Simulation summary

compound & symmetry & case & experiment & functional & remark & result \\
\hline
Sr2YCoO6 & I4/mmm, tetragonal & - & - & r2SCAN+U & - & crystal density 5.38 g/cm³ \\
FeGe2F6 & P-1 & - & - & rev-vdW-DF2 & - & crystal density 3.688 g/cm³; average nearest-neighbor distance 1.917 Å; unit cell dimension a 5.098 Å; length of lattice vector b 5.120 Å; lattice parameter c 5.905 Å; average nearest-neighbor distance at the 4-coordinate Fe site 2.062 Å \\
HfZr2C & P-31m, trigonal & - & - & r²SCAN & - & crystal density 8.38 g/cm³; energy relative to the most stable decomposition products 35 meV/atom; atomization energy per atom 6.88 eV per atom; DOS at EF 0.54 per eV per atom \\
C-type samarium sesquioxide & - & NSP calculation & Sm2O3 (cubic, Ia-3): density 7.255 g/cm³ & HSE06 & - & crystal density 7.11 g/cm³ \\
GaGeTe3 & R3m, rhombohedral & - & - & r2SCAN+D4 & - & crystal density 5.79 g/cm³; energy relative to the most stable decomposition products 88 meV/atom; DOS at EF 0.48 per eV per atom \\
amorphous In70Zn16Si14 oxide & - & - & - & r2SCAN+rVV10 & a learned potential made the glass & mass per unit volume 6.106 g/cm³; Young's modulus 102.404 GPa; mean cationic coordination number ⟨CN⟩ 5.225; mean bond length ⟨d⟩ 2.079 Å; formation energy E_f -1.950 eV per atom \\
SrSc4O6 & Cmcm, orthorhombic & - & - & r2SCANh & - & crystal density 4.58 g/cm³; energy relative to the most stable decomposition products 116 meV/atom \\
Ti5Si2O & C2/c, monoclinic & - & - & r²SCAN & - & crystal density 4.62 g/cm³; energy relative to the most stable decomposition products 73 meV/atom; atomization energy per atom 5.65 eV per atom; DOS at EF 0.47 per eV per atom \\
PdSnSe2 & Imma, orthorhombic & - & - & r2SCAN+rVV10 & - & crystal density 6.66 g/cm³; energy relative to the most stable decomposition products 112 meV/atom; atomization energy per atom 3.68 eV per atom; DOS at EF 0.07 per eV per atom \\
HoCrO3 & Pnma & - & - & r2SCAN+U & - & crystal density 8.14 g/cm³; energy relative to the most stable decomposition products -60 meV/atom \\
a-Te0.6Ge0.32Sb0.08 & - & - & - & a learned potential & - & density (d) 5.572 g/cm³; atomic number density 30.634 atoms/nm³; MCN 2.985 \\
amorphous Si65Na30B5 oxide & - & - & - & r2SCAN+rVV10 & a learned potential made the glass & volumetric mass density 2.40 g/cm³ \\